Simulation summary

[HSE06] PbCl2-type BaBrCl (Pnma): net magnetic moment = 0.00 μB/formula unit
[r2SCAN] Rb(O2)2 (Cmce): net magnetic moment = 3.0 μB/formula unit
[r2SCAN+rVV10] InSnAsO6 (P-31c): net magnetic moment = 0.00 μB/formula unit
[MS-B86bl] manganese dihydride (MnH₂) (I4/mmm) (remark: not the ground state): net magnetic moment = 0.00 μB/formula unit
[r2SCAN] La4CoSn (C2/m) (remark: the magnetic order is undecided): net magnetic moment = 0.31 μB/formula unit
[PBEsol] Mn₂FeAl (Fm3̄m) (remark: not the ground state): net magnetic moment = 6.90 μB/formula unit
[r2SCAN] Y₂Ni₂In (P4/mbm): net magnetic moment = 0.00 μB/formula unit
[PBE] In₃AsTeSe₂ (Pmm2): net magnetic moment = 0.00 μB/formula unit